Task: estimate the LDA result for B1 Ba2 H1 N2 [No. 166].
Answer: unit cell volume (hexagonal axes, 18 atoms) 375.1 Å³

Task: estimate the r2SCAN result for Cs1 Cu1 P1 Se3 [No. 14].
Answer: unit-cell volume 703.0 Å³ and number of atoms in the cell 24

Task: estimate the LDA result for HfSi2 [P6/mmm].
Answer: volume of the conventional unit cell (3 atoms) 47.06 Å³

Q: What does r2SCAN give for SrNiH6 [R-3m]?
A: The unit cell volume (hexagonal axes, Z = 3) is 224.8 Å³.

Task: estimate the r2SCAN result for the lithium radium phosphide Li₄RaP₂ [No. 166].
Answer: volume of the unit cell (hexagonal axes) 419.6 Å³, number of formula units Z 3 and volume per atom 19.98 Å³

Task: estimate the EAM (force field) result for Mo [P6/mmm] (remark: doubtful: it relaxed to a cell whose proportions differ from the given one's by over 8%).
Answer: cell volume V 50.81 Å³ and number of atoms in the cell 3

Task: estimate the PBEsol result for CsCl-type RuGa.
Answer: volume of the unit cell 26.72 Å³, number of atoms in the cell 2 and volume per atom 13.36 Å³

Task: estimate the mBEEF result for Ta4WRu3 [P4/mmm].
Answer: unit cell volume 124.6 Å³, number of formula units Z 1 and volume per atom 15.58 Å³

Task: estimate the r2SCAN result for the barium strontium nickel silicide BaSrNi₂Si₂ [No. 74].
Answer: cell volume 606.3 Å³, number of atoms in the cell 24 and volume per atom 25.26 Å³

Q: What does r2SCAN+rVV10 give for Mg₂Rh intermetallic [No. 164]?
A: The volume of the unit cell is 96.95 Å³ and the number of atoms in the cell is 6.

Task: estimate the LDA result for NiInSn intermetallic [No. 156].
Answer: unit cell volume 56.46 Å³ and number of formula units Z 1

Q: What does PET-OMat-S (machine-learned potential) give for O6 Si2 Ti1 [No. 21]?
A: The unit-cell volume is 288.3 Å³ and the number of atoms in the cell is 18.

Q: What does r2SCAN give for the copper cobalt gallium selenide CuCo₄GaSe₈ [No. 216]?
A: The unit-cell volume (Z = 4) is 1023 Å³ and the volume per atom is 18.26 Å³.

Task: estimate the r2SCAN-L result for pyrite LiO₂.
Answer: volume of the unit cell 108.3 Å³ and number of formula units Z 4

Task: estimate the PBEsol result for MnRh₂Lu intermetallic [No. 225].
Answer: unit cell volume 251.4 Å³ and number of formula units Z 4

Q: What does r2SCAN give for K₄NdPt₄ intermetallic [No. 87]?
A: The volume of the conventional unit cell is 613.8 Å³ and the number of formula units Z is 2.

Task: estimate the PBE result for the niobium molybdenum silicide NbMoSi₄ [No. 67].
Answer: unit cell volume 341.2 Å³, number of formula units Z 4 and volume per atom 14.22 Å³

Task: estimate the r2SCAN+U result for FeHPO3 [C2/m].
Answer: unit cell volume (24 atoms) 279.1 Å³

Task: estimate the r2SCAN result for zircon-type NbBO₄.
Answer: cell volume V (24 atoms) 213.1 Å³

Task: estimate the PBE+U result for the mercury vanadium fluoride HgVF₅ [No. 15].
Answer: unit cell volume (28 atoms) 441.3 Å³

Q: What does r2SCANh give for Ag1 Cu1 Hg1 S4 Si1 [No. 82]?
A: The conventional cell volume (Z = 2) is 330.3 Å³ and the volume per atom is 20.65 Å³.

Task: estimate the PBEsol result for Fe4RhCo3 [P4/mmm].
Answer: conventional cell volume (8 atoms) 92.28 Å³

Q: What does PET-OMAD-S (machine-learned potential) give for HgSnBi2 [I-42d]?
A: The volume of the unit cell is 602.1 Å³ and the number of formula units Z is 4.

Task: estimate the r2SCAN+rVV10 result for ScNi4Zn [F-43m].
Answer: unit cell volume 296.2 Å³, number of formula units Z 4 and volume per atom 12.34 Å³